Calculated properties

Sc3CuSiS7 in P6_3, hexagonal / HSE06 (remark: doubtful: the k-points may have missed a band edge, or a crossing of bands) / calculated smallest direct gap 2.607 eV
CoPdAs in P4/nmm, tetragonal / r2SCAN / states at the Fermi level per eV per atom of its element (Co 3d) 0.20 / states at the Fermi level per eV per atom of its element (Pd 4d) 0.17 / states at the Fermi level per eV per atom of its element (As 4s) 0.037 / states at the Fermi level per eV per atom of its element (As 4p) 0.12